{"compound": "Ga2InN3", "space_group": "P-3m1", "method": "GGA-PBEsol", "volume of the conventional unit cell [Å³]": 62.61, "number of formula units Z": 1, "volume per atom [Å³]": 10.44}
{"compound": "Cr₄Ga", "space_group": "I4/m", "method": "PET-OMat-S (machine-learned potential)", "volume of the conventional unit cell (Z = 2) [Å³]": 120.5}
{"compound": "Cd₂Zn₂Se₃Te", "space_group": "Cm", "method": "PET-OMAD-S (machine-learned potential)", "cell volume [Å³]": 425.1, "number of atoms in the cell": 16}
{"compound": "Ta₂NbC₃", "space_group": "Cmcm", "method": "GGA-PBEsol", "unit cell volume (Z = 4) [Å³]": 263.5, "volume per atom [Å³]": 10.98}
{"compound": "Sr₂ZnTeO₆", "space_group": "C2/m", "method": "r²SCAN", "unit-cell volume (Z = 2) [Å³]": 251.4}
{"compound": "CaGeSe2", "space_group": "Pm", "method": "GGA-PBEsol", "volume of the conventional unit cell (4 atoms) [Å³]": 96.54}
{"compound": "Al₂S₃", "space_group": "Cc", "method": "GGA-PBEsol", "cell volume [Å³]": 424.0, "number of atoms in the cell": 20}
{"compound": "CaPt₂AlSi", "space_group": "P4/nmm", "method": "GGA-PBEsol", "volume of the conventional unit cell (Z = 2) [Å³]": 176.6, "volume per atom [Å³]": 17.66}
{"compound": "Na₂LiCu₃Se₃", "space_group": "Imm2", "method": "HSE", "cell volume V [Å³]": 330.1, "number of formula units Z": 2, "volume per atom [Å³]": 18.34}
{"compound": "LuCuS₂", "space_group": "P3m1", "method": "r²SCAN", "volume of the conventional unit cell (4 atoms) [Å³]": 77.52, "volume per atom [Å³]": 19.38}
{"compound": "InVO4", "space_group": "Cmcm", "method": "PET-OMat-S (machine-learned potential)", "cell volume V (24 atoms) [Å³]": 344.7}
{"compound": "MgPd₂Cu", "space_group": "Fm3̄m", "method": "r²SCAN", "unit cell volume [Å³]": 227.5, "number of atoms in the cell": 16}
{"compound": "TiTa₂Al₄", "space_group": "I4/mmm", "method": "rev-vdW-DF2", "unit cell volume (14 atoms) [Å³]": 239.8}
{"compound": "Al₃GaP₄", "space_group": "P4̄3m", "method": "MS2", "volume of the conventional unit cell [Å³]": 164.5, "number of formula units Z": 1}
{"compound": "Sc₅Hf₅C₂N₈", "space_group": "Cmmm", "method": "r²SCAN", "cell volume V [Å³]": 466.0, "number of atoms in the cell": 40}
{"compound": "Bi2FeAlO6", "space_group": "P4/mmm", "method": "GGA-PBEsol", "unit cell volume (Z = 1) [Å³]": 107.2, "volume per atom [Å³]": 10.72}
{"compound": "BaY₃Pd", "space_group": "Pm3̄m", "method": "GGA-PBEsol", "cell volume V (Z = 1) [Å³]": 169.2}
{"compound": "PbBi₂SnO₆", "space_group": "R3", "method": "LDA", "unit-cell volume (hexagonal axes, 30 atoms) [Å³]": 452.5, "volume per atom [Å³]": 15.08}
{"compound": "K₃NbMoO₇", "space_group": "Cmc2₁", "method": "r²SCAN", "cell volume (48 atoms) [Å³]": 690.2, "volume per atom [Å³]": 14.38}
{"compound": "hexagonal ZnS", "method": "PET-OMAD-S (machine-learned potential)", "conventional cell volume [Å³]": 76.91, "number of atoms in the cell": 4, "volume per atom [Å³]": 19.23}
{"compound": "SmCoAsO", "space_group": "P4/nmm", "method": "r²SCAN", "unit cell volume [Å³]": 128.1, "number of atoms in the cell": 8}
{"compound": "La₆Ga₂ON", "space_group": "Fm3̄m", "method": "r2SCAN+rVV10", "unit cell volume [Å³]": 1009, "number of formula units Z": 4}
{"compound": "L12 LaSn3", "space_group": "Pm-3m", "method": "SG4", "cell volume [Å³]": 105.1, "number of formula units Z": 1}
{"compound": "HfNbSnS₆", "space_group": "P3̄1c", "method": "rev-vdW-DF2", "volume of the unit cell [Å³]": 394.3, "number of formula units Z": 2}